Calculated properties

r2SCAN predicts that NbVSe₄ (#6) (remark: doubtful: it includes the strain energy of another functional's geometry) has a formation energy of -0.92 eV per atom. r2SCAN gives BiMgTaO₅ (#14) a mean Bader charge (Bi) of 1.95 e, a mean Bader charge (Mg) of 1.77 e, a mean Bader charge (Ta) of 2.81 e and a mean Bader charge (O) of -1.31 e. B1WC predicts that Cs₂KCo₃Se₆ (#12) (+2.4% biaxial strain in the (100) plane) has a calculated smallest direct gap of 1.739 eV. r2SCAN predicts that SrNi2Zn2 (I4/mmm) has an interband ε2 (3 eV) of 11 and an interband ε2 (5 eV) of 2.1. r²SCAN+rVV10 gives the orthorhombic YF₃(101)/cubic Fe(110) interface (remark: this method missed its lab check) a static permittivity of the film's bulk crystal along the normal of 11.8 and an electronic permittivity of the film's bulk crystal along the normal of 2.56. DD-RSH-CAM predicts that As vacancy in ZnGa4As4S (R3m) (site 3a at 0 0 0.95) (remark: further charges may be stable) has a transition level above valence band (+3/+1) of 0.25 eV, a transition level below conduction band (+3/+1) of 1.37 eV, a transition level above valence band (+1/-1) of 0.95 eV and a transition level below conduction band (+1/-1) of 0.66 eV. r2SCAN gives SrCaZn3 (Cmcm) a field gradient Vzz (Sr) of -1.61 ×10²¹ V/m², a field gradient's asymmetry (Sr) of 0.43, a quadrupole coupling size (Sr) of 11.9 MHz, a highest NQR line (Sr) of 1.95 MHz, a field gradient Vzz (Ca) of -0.65 ×10²¹ V/m² and a field gradient's asymmetry (Ca) of 0.25. PET-OMAD-S (machine-learned potential) gives CaScPt₂Al (#119) an elastic constant C44 of 23.99 GPa, a Poisson's ratio (Hill average) of 0.384, a longitudinal speed of sound in a polycrystal of 3.994 km/s, a transverse speed of sound in a polycrystal of 1.734 km/s and an elastic Debye temperature of 214.9 K. r²SCAN+U predicts that SrNiCoF₆ (#163) (at 300 K) has a cubic forces at classical thermal displacements percent of harmonic of 23, a four phonon percent of heat carrying phonons scattering of 11 and a tunnelling percent of conductivity of 11. mBEEF predicts that chalcopyrite AgGaS₂ (#122) (+3.6% biaxial strain in the (100) plane) has a hole mass (harmonic mean over directions) of 0.658 m_e, a median energy of the optical transitions of 6.043 eV, an energy relative to the unstrained cell of 14.75 meV/atom and a mean in-plane stress, positive in tension of 2.377 GPa. r2SCAN gives Ca₂Pt₃Sn (#166) a plasma frequency of 5.03 eV, a rms Fermi velocity of 6.51 ×10⁵ m/s, a resistivity times mean free path of 13.5 ×10⁻¹⁶ Ω m², a lowest plasma frequency of 4.04 eV, a highest plasma frequency of 6.58 eV and a resistivity times mean free path along best axis of 8.63 ×10⁻¹⁶ Ω m². r2SCAN gives SrRhGa3 (I4mm) an interband ε2 (3 eV) of 6.4 and an interband ε2 (5 eV) of 5.4. r²SCAN+rVV10 predicts that C₃H₄AgN₃ (#33) has a bulk modulus of 32 GPa. r2SCAN predicts that Mg₃Bi (#194) has a field gradient Vzz (Mg) of -0.54 ×10²¹ V/m², a field gradient's asymmetry (Mg) of 0.27, a quadrupole coupling size (Mg) of 2.60 MHz, a highest NQR line (Mg) of 0.769 MHz, a field gradient Vzz (Bi) of 12.4 ×10²¹ V/m² and a field gradient's asymmetry (Bi) of 0.00. r²SCAN+U gives FeCr₂TiO₆ (#1) a shear modulus of 86.2 GPa, a Young's modulus of 228 GPa, a Poisson ratio of 0.32, a density of 4.98 g/cm³, a hydrostatic bulk modulus of 212 GPa and a universal anisotropy index of 0.19. PBEsol gives TaSi₄C₅ (#156) a density of states within about 0.2 eV of the Fermi level of 0.278 states/eV per atom.